{"formula": "Pd3Sn2As", "sg": "Cmc21", "xc": "r2SCAN", "Pd 4d orbital occupancy per atom": 9.2, "centre of gravity of the occupied Pd 4d states with respect to the Fermi energy [eV]": -3.61, "Sn 5s orbital occupancy per atom": 1.5, "centre of gravity of the occupied Sn 5s states with respect to the Fermi energy [eV]": -7.37, "Sn 5p orbital occupancy per atom": 2.4, "centre of gravity of the occupied Sn 5p states with respect to the Fermi energy [eV]": -3.39}
{"formula": "orthorhombic Cs₂SiP₂", "sg": "Ibam", "case": "neutral Si vacancy defect, Si-rich", "xc": "r2SCAN+rVV10", "remark": "ends as P on Si's site beside a vacancy of P", "total magnetic moment change ΔM [μB]": 0.0}
{"formula": "orthorhombic SrBiO₂Cl", "sg": "Cmcm", "xc": "r2SCAN", "electron–LO-phonon coupling constant αe": 3.53, "electron polaron binding energy Ep [meV]": 138, "Fröhlich α (holes)": 8.02, "averaged LO-phonon energy ELO [meV]": 39}
{"formula": "triclinic Bi₂MnInO₆", "sg": "P1", "xc": "r2SCAN+U and HSE06", "largest longitudinal piezoelectric stress constant [C/m²]": 3.58, "maximum longitudinal piezoelectric strain coefficient [pC/N]": 31.4, "maximum shear piezoelectric coefficient d [pC/N]": 53.6, "absolute hydrostatic piezoelectric constant dh [pC/N]": 28.5, "longitudinal piezoelectric g constant maximised over direction [mV m/N]": 135, "largest squared thickness coupling factor [%]": 23.8}
{"formula": "monoclinic AsTeSe", "sg": "C2/m", "case": "mobile holes (h⁺)", "xc": "r2SCAN + SOC", "remark": "The undoped crystal's own electrons and holes change the coefficient by 10 μV/K or more up to 10¹⁹ per cm³ at 600 K and up to 10¹⁹ at 900 K, and the second set's often at heavier doping and lower temperature too. Those values hang on the gap, and on giving electrons and holes the same relaxation time. r2SCAN usually makes a gap too narrow. HSE06 gives these bands a gap of 0.43 eV", "Seebeck coefficient at 600 K and a carrier concentration of 1e+18 cm⁻³ [μV K⁻¹]": 150, "Seebeck coefficient at 600 K and a carrier concentration of 1e+19 cm⁻³ [μV K⁻¹]": 285, "Seebeck coefficient at 600 K and a carrier concentration of 1e+20 cm⁻³ [μV K⁻¹]": 190, "Seebeck coefficient at 600 K and a carrier concentration of 1e+21 cm⁻³ [μV K⁻¹]": 56}
{"formula": "triclinic CuCoV₄O₁₂", "sg": "P1", "xc": "r2SCAN+U", "separation of the two highest valence bands in the VBM spin channel [eV]": 0.01}
{"formula": "orthorhombic CuAuS", "sg": "Cmcm", "xc": "r2SCAN", "maximum phonon frequency [cm-1]": 400, "average phonon frequency ⟨ω⟩ [cm-1]": 173, "Debye temperature ΘD based on the mean phonon frequency ⟨ω⟩ [K]": 333, "largest phonon band gap [cm-1]": 105, "zero-point vibrational energy [meV/atom]": 32.3, "gravimetric heat capacity at constant volume (298 K) [kJ/(kg K)]": 0.235}
{"formula": "(011) orthorhombic potassium hydrogen cyanamide surface", "sg": "P2₁2₁2₁", "case": "outermost layer H, subsurface NH, from the bulk band edges", "xc": "r2SCAN+rVV10", "conduction band minimum below the vacuum level [eV]": 0.64}
{"formula": "monoclinic Ge₆Si₅C₃", "sg": "Cm", "case": "P = 4 GPa", "xc": "PET-OMAD-S (machine-learned potential)", "volume per atom [Å³/atom]": 15.9}
{"formula": "rhombohedral Zr₃NbN₄", "sg": "R-3m", "xc": "r2SCAN", "imaginary dielectric function ε2 (interband only) at 0.5 eV": 98, "imaginary dielectric function ε2 (interband only) at 0.75 eV": 59, "imaginary dielectric function ε2 (interband only) at 1 eV": 28, "imaginary dielectric function ε2 (interband only) at 1.25 eV": 12, "imaginary dielectric function ε2 (interband only) at 1.5 eV": 6.1, "imaginary dielectric function ε2 (interband only) at 2 eV": 2.6}
{"formula": "tetragonal HgBeTe₂", "sg": "I-42d", "case": "Be-site Al, growth conditions most conducive to defect formation", "xc": "r2SCAN+rVV10 with HSE06 band edges", "energy of defect formation with the Fermi level at the gap centre [eV]": 0.46}
{"formula": "titanium dioxide (110) (P4₂/mnm) deposited on hafnium silicate (101), lattice match 3", "xc": "r2SCAN+rVV10 with HSE06 band edges", "valence band discontinuity ΔEv (positive if higher in TiO₂) [eV]": -0.208, "conduction band discontinuity ΔEc (positive if higher in TiO₂) [eV]": -4.12}
{"formula": "orthorhombic Sc₃TiP₄", "sg": "Cmmm", "xc": "r2SCAN", "product of resistivity and electron mean free path along the least favourable axis [×10⁻¹⁶ Ω m²]": 21.0}
{"formula": "CsBiCuBr6", "sg": "P1", "xc": "HSE06", "largest unsigned sphere-projected magnetic moment among copper sites [μB]": 0.56}
{"formula": "W2MoN3", "sg": "P-6m2", "case": "(11-20) surface, 4.3 Å film", "xc": "PBEsol", "DOS near EF (about ±0.2 eV) [states/eV per atom]": 0.635}
{"formula": "Sr3Ga3Ge2SbO14", "sg": "P321", "xc": "r2SCAN", "convex hull distance ΔE_hull [meV/atom]": 0.0, "cohesive energy [eV per atom]": 5.16, "density ρ [g/cm³]": 5.13, "E_form (SOC) [eV per atom]": -2.379}